Simulation summary

compound	space group	method	result
trigonal HfNbSe$_2$Te$_2$	P$\bar{3}$m1	SCAN+rVV10	unit-cell volume 155.3 Å³; number of formula units Z 1
tetragonal BeCdTe$_4$Zn$_2$	P$\bar{4}$2m	r²SCAN	volume of the conventional unit cell (8 atoms) 228.4 Å³; volume per atom 28.55 Å³
WBe8Sn3Si4As16	I-4	r²SCAN	unit cell volume (64 atoms) 1306 Å³
HfPt2	Cmcm	r²SCAN	unit cell volume 206.2 Å³; number of atoms in the cell 12
orthorhombic Co$_4$HfSi$_4$Zr	Cmmm	MACE-MPA-0 (machine-learned potential)	cell volume V 270.6 Å³; number of formula units Z 2; volume per atom 13.53 Å³
CsCl-type InRh	Pm$\bar{3}$m	GGA-PBE	unit-cell volume (2 atoms) 33.80 Å³
NpNi2Si2	I4/mmm	HSE06	cell volume V (10 atoms) 148.0 Å³
tetragonal NZr$_2$	P4/mmm	r²SCAN	volume of the conventional unit cell (Z = 1) 48.00 Å³